compound  space group  case  functional  remark  result
RhScMgO4  Imma  -  DFT-r2SCAN  -  electron Fröhlich coupling constant 1.53; electron polaron binding energy E_p 104 meV; m*_pol (electron) 0.91 m_0; α_h 2.51; E_b (hole polaron) 175 meV; polaron mass for holes 3.0 m_0
Cmc21 Bi2SiO5(110) on P-4m2 Ga2AsP(112) [zincblende (110)]  -  -  r2SCAN+rVV10 with HSE06 band edges  -  valence-band edge of Bi2SiO5 above that of Ga2AsP -2.57 eV
GaZn2Mg2Ca5  P4/mbm  -  DFT-r2SCAN  -  spectral reflectance R(λ) at 450 nm 60 %; spectral reflectance R(λ) at 550 nm 60 %; spectral reflectance R(λ) at 633 nm 65 %; spectral reflectance R(λ) at 650 nm 67 %
CsAcSeTe  R3m  -1.6% uniaxial strain along [0001]  DFT-r2SCAN  -  lowest optical phonon frequency at Γ (imaginary shown as negative) 50.00 1/cm
WP2(010) grown on Ru(10-10)  -  -  r2SCAN+rVV10  -  work of separation W_sep 3.83 J/m²; minimum interfacial distance 2.18 Å; work function difference (WP2 minus Ru) 0.0631 eV
Ag2SiO5  P4/mmm  -  DFT-r2SCAN  -  heat of formation -0.9 eV/atom
Ta2C(01-11) grown on Ir2P(110), lattice match 4  -  -  r2SCAN+rVV10  -  work of separation W_sep 3.90 J/m²; minimum interfacial distance 2.20 Å; work function difference (Ta2C minus Ir2P) -0.561 eV
CaF2(110) on a ZnTe(110) substrate  -  -  r2SCAN+rVV10 with HSE06 band edges  -  valence-band edge of CaF2 above that of ZnTe -4.38 eV; conduction-band edge of CaF2 above that of ZnTe 3.08 eV
RhPt3Ge4  Pm  -  DFT-r2SCAN  -  mean Bader effective charge Q_B of Rh -0.37 e; mean Bader effective charge Q_B of Pt -0.66 e; mean Bader effective charge Q_B of Ge 0.59 e
amorphous B61H31N8 at 1.175 g/cm³  -  -  r2SCAN+rVV10  a learned potential made the glass; this method failed its lab check; its conductivities tend to be low  k_AF (T = 100 K) 0.158 W/(m·K); k_AF (T = 150 K) 0.216 W/(m·K); k_AF (T = 200 K) 0.269 W/(m·K); k_AF (T = 250 K) 0.315 W/(m·K); k_AF (T = 400 K) 0.412 W/(m·K); k_AF (T = 500 K) 0.449 W/(m·K)
In3Co2Zr3  P31m  neutral In_Co center, supercell size: 24 atoms, reference: pure elements  DFT-HSE06  doubtful: it includes the strain energy of another functional's geometry  defect formation enthalpy ΔH_f 0.3 eV
MgMn3O13P3  P21/m  -  r2SCAN+U  -  energy above hull (E_hull) 20 meV per atom; ρ 3.66 g/cm^3